First-principles data

compound	symmetry	method	magnetic moment per atom [μB/atom]
InCo2MnN	P4/mmm	r2SCAN	1.06
B2 TaRu	Pm-3m	r2SCAN	0.27
Ag3Co4Ru	Pmmm	r2SCAN	1.19
Cd2K2F7	Cmmm	r2SCAN	0.09